Calculated properties

Compound & Symmetry & Case & Functional & Result \\
\hline
α-MnTe & P63/mmc & - & r²SCAN+rVV10 & occupation n_3d per Mn atom 5.4; mean energy of the filled manganese 3d states measured from the valence band edge -3.61 eV; occupation n_5s per Te atom 1.9; mean energy of the filled tellurium 5s states measured from the valence band edge -11.67 eV; occupation n_5p per Te atom 4.9; mean energy of the filled tellurium 5p states measured from the valence band edge -3.28 eV \\
BeGa$_{2}$O$_{4}$ & P2$_{1}$/m, monoclinic & temperature: 300 & Boltzmann equation in r²SCAN & lattice thermal conductivity (κ$_{xx}$ + κ$_{yy}$ + κ$_{zz}$)/3 at 300 K (r2SCAN, BTE) 21.41 W/(m K); κ$_{lat}$ along the lowest-conductivity axis (T = 300 K, BTE, r²SCAN) 13.41 W/(m K); r2SCAN Boltzmann-transport lattice thermal conductivity anisotropy (highest/lowest direction) at 300 K 2.63; mean ratio of phonon line width to phonon frequency at 300 K (DFT-BTE, r2SCAN) 0.86 %; Wigner coherence term as a fraction of the total lattice thermal conductivity at 300 K (r2SCAN, Boltzmann transport) 1.24 % \\